compound & symmetry & case & method & remark & result \\
\hline
largely disordered Au3Nb/a-Al2O3 stack, interfacial oxygen 7 nm⁻² & - & - & r2SCAN with HSE06 band edges & a learned potential made the glass; doubtful & hole barrier height 2.636 eV \\
Zn4Au4Y2CaSr & C2/m & - & HISS & - & computed energy gap 0.00 eV \\
Zr2P & Pnma & - & r2SCAN & - & unscreened Drude ħω_p 2.64 eV; lowest bare plasma energy over all polarisations 2.31 eV; lowest plasmon frequency 18.30 eV; solar absorptivity of the opaque material 46 %; daylight transmittance of a 10 nm film 26 %; hyperbolic window width 0.00 eV \\
neodymium hydroxysulfate (Nd(SO4)(OH)) & P21/c & vacancy on the O sublattice (VO), Wyckoff position 4e (0.3, 0.67, 0.44), at the chemical potential limit most favorable to the defect & r2SCAN with HSE06 band edges & - & defect formation energy at the valence band maximum (q = +2) -4.69 eV; defect formation energy at the valence band maximum (q = +1) -1.24 eV; defect formation energy at the valence band maximum (q = 0) 0.56 eV; defect formation energy at the valence band maximum (q = -1) 7.22 eV; defect formation energy at the valence band maximum (q = -2) 15.44 eV \\
Ga2IrTi5 & I4/mmm & - & r2SCAN & - & mean atomic volume 15.5 Å³/atom \\
Cu2SrBa3O4Se2 & I4mm & - & SevenNet-0 (machine-learned potential) & - & ΔEf -1.80 eV per atom \\
MnB2GeO6 & R-3 & FM & mTASK & - & me* 0.63 m_0 \\
Au2InSb(110) surface & P4/mmm & 11.2 Å thin film & r2SCAN+SOC & - & density of states within about 0.2 eV of the Fermi energy 0.379 states/eV per atom \\
Na8Se3S & Pm-3m & - & HSE06 & doubtful: it includes the strain energy of another functional's geometry & E_mix (ref. Na2Se and Na2S, both Fm-3m) 3.174 meV/atom \\
ZnRu3Si2 & P4/mmm & - & r2SCAN & - & elastic shear modulus 109 GPa; Young's modulus E 285 GPa \\
Ni4Zr3Si4 & Immm & - & r2SCAN & - & elastic shear modulus 117 GPa; Young's modulus E 289 GPa \\
AuHgRb2Cl6 & C2/m & - & HSE06 & - & max abs(m) in Au atomic spheres 0.44 μ_B; max abs(m) in Cl atomic spheres 0.10 μ_B \\
Co2Sc5Ge & I4/mcm & - & r2SCAN & - & ΔEf -0.38 eV per atom \\
Zr_Co at the B-type CoSi2(111)/Si(111) interface & - & areal density 1.95 × 10¹⁴ cm⁻² & r2SCAN & another sort of site lies lower; a lone dopant may differ; an idealized interface; this method failed its lab check & n-type SBH 0.55 eV; p-type Schottky barrier height 0.23 eV \\
PNF2 & Cmc21 & F interstitial (F_i), Δμ at the growth limit of lowest defect ΔHf & r2SCAN+rVV10 with HSE06 band edges & - & defect formation energy E^f for a mid-gap Fermi level 1.86 eV \\
NbWCN & Pm & - & r2SCAN & - & computed energy gap 0.00 eV \\